At the r²SCAN with HSE06 band edges level, Ni on Ta's site in AlTaO4 in Pbcn (in the growth that favours it most) (remark: further charges may be stable) shows a formation energy with Fermi level at valence band top (charge +1) of 3.05 eV, a formation energy with Fermi level at valence band top (charge 0) of 4.25 eV, a formation energy with Fermi level at valence band top (charge -1) of 5.44 eV, a formation energy with Fermi level at valence band top (charge -2) of 7.17 eV and a formation energy with Fermi level at valence band top (charge -3) of 9.49 eV.
At the r²SCAN+SOC level, electrons in the conduction band of As4Ga2MgSi in I-42m, #121 shows a Seebeck coefficient at 300 K (doping 1e+18 per cm³) of -314 μV/K, a Seebeck coefficient at 300 K (doping 1e+19 per cm³) of -155 μV/K and a Seebeck coefficient at 300 K (doping 1e+20 per cm³) of -50 μV/K.
At the DFT (r2SCAN) level, LaO6RhTe in P-31c, #163 shows a shear modulus of 53.8 GPa, a Young's modulus of 144 GPa, a Poisson ratio of 0.34, a density of 6.26 g/cm³, a hydrostatic bulk modulus of 145 GPa and a universal anisotropy index of 0.67.
According to DFT (r2SCAN), Ni3Se8Ta2 in Pbam, #55 has a gap slope with pressure of -60.9 meV/GPa, a calculated gap slope with log volume of 1.68 eV, a calculated least direct gap slope with log volume of 0.60 eV and a hydrostatic bulk modulus of 27.7 GPa.
At the PET-OMat-S+D3(BJ) (machine-learned potential) level, PbS4Sr3 in P4/mmm, #123 shows an energy of formation of -1.90 eV/atom.
At the r²SCAN+rVV10 level, non-crystalline silicon lanthanum titanium zirconium oxide (Si0.65La0.18Ti0.11Zr0.06O1.91) (remark: a learned potential made the glass; this method failed its lab check; its conductivities tend to be low) shows a Allen-Feldman thermal conductivity (600 K) of 0.841 W/(m K).
According to DFT (PBEsol), ordered Cs1.25Rb0.75Te in Pm, #6 has a mean electronic relative permittivity of 4.226 and a long-wavelength refractive index (mean over directions) of 2.056.
According to hybrid DFT (HSE06), MgNiO6Ti2 in R3, #146 has a calculated band gap of 4.58 eV.